Calculated properties

Cs2Zn3N2S (Cc) was studied in r2SCAN meta-GGA, where its total magnetic moment equals 0.00 μB per formula unit. Lu2SnO4 (C2/c) was studied in r2SCAN+rVV10, where its total magnetic moment equals 0.00 μB per formula unit. Within DFT (PBE), CoHfTiO5 (Cmc2_1) is found to have a total magnetic moment of 0.00 μB per formula unit. Within DFT (PBEsol), Fe4Ni (R-3m) is found to have a total magnetic moment of 11.07 μB per formula unit. Gd2Cu2S5 (P4_2/m) was studied in HSE06 hybrid DFT (remark: another spin order may be lower), where its total magnetic moment equals 12.19 μB per formula unit. Within r2SCAN+U, LiCo2AlO4 (Pmn2_1) is found to have a total magnetic moment of 0.00 μB per formula unit. Within HSE06 hybrid DFT, Na4BiGaO6 (C2) is found to have a total magnetic moment of 0.00 μB per formula unit. Within r2SCAN+rVV10, K3V(O2)4 (potassium tetraperoxovanadate) (I-42m) is found to have a total magnetic moment of 0.00 μB per formula unit. Within r2SCAN+rVV10, CuGe2N3 (Cmc2_1) is found to have a total magnetic moment of 0.00 μB per formula unit. Within r2SCAN meta-GGA, LuRh4Al3 (Cmmm) is found to have a total magnetic moment of 0.00 μB per formula unit. RhPd3 (I4/mmm) was studied in r2SCAN meta-GGA (remark: doubtful: two programs disagree under PBEsol), where its total magnetic moment equals 2.61 μB per formula unit. Within AM05, Fe3Ga (Immm) is found to have a total magnetic moment of 6.72 μB per formula unit.